Calculated properties

## indium mononitride
PET-OMAD-S+D3(BJ) (machine-learned potential) results
cell volume V: 60.91 Å³
number of atoms in the cell: 4

## Ca2PdCd (Amm2)
PET-OMat-S (machine-learned potential) results
cell volume V (Z = 2): 216.2 Å³
volume per atom: 27.02 Å³